Crystal	Case	Theory	Remark	Result
chlorine interstitial at the ZrSi2(010)/Si(001) interface	1.69×10¹⁴ per cm²	DFT-r2SCAN	another sort of site lies lower; a lone dopant may differ; an idealized interface; this method failed its lab check	electron barrier height 0.35 eV; hole Schottky barrier height 0.43 eV
AuGa2 on a Ge(110) substrate	-	r2SCAN with HSE06 band edges	this method failed its lab check	barrier height ΦBn 0.71 eV; barrier height ΦBp -0.06 eV
CoSi2 on a Si(110) substrate, with interfacial Mo	-	r2SCAN with HSE06 band edges	this method failed its lab check	barrier height ΦBn 0.51 eV; barrier height ΦBp 0.61 eV
Ir3Si(101) contact on GdAlO3(110)	-	r2SCAN+rVV10 with HSE06 band edges	this method failed a lab check: a barrier's change between two metals on one substrate; 4f levels left out	barrier height ΦBn 3.33 eV; barrier height ΦBp 3.51 eV